First-principles data

- sodium copper manganese sulfide NaCuMn2S3 (Fmmm, orthorhombic): GGA-PBE volume of the unit cell 1131 Å³, number of atoms in the cell 56
- AlB6N4P3 (R3m): GGA-PBEsol volume of the unit cell (hexagonal axes) 378.3 Å³, number of formula units Z 3